First-principles data

crystal & space group & theory & unit-cell volume (10 atoms) [Å³] \\
\hline
LaFe2Ge2 & I4/mmm & PBEsol & 166.7 \\